| Crystal | Space group | Method | Result |
|---|---|---|---|
| Yb2AlGe3 | Pnma | r²SCAN | Yb 5d partial density of states at the Fermi level per eV per Yb atom 0.26; Yb 4f partial density of states at the Fermi level per eV per Yb atom 1.49; Al 3p partial density of states at the Fermi level per eV per Al atom 0.10; Ge 4s partial density of states at the Fermi level per eV per Ge atom 0.013; Ge 4p partial density of states at the Fermi level per eV per Ge atom 0.22 |
| Zr6MnCu | I4/mmm | r²SCAN | average Bader charge of Zr 0.39 e; average Bader charge of Mn -1.08 e; average Bader charge of Cu -1.28 e |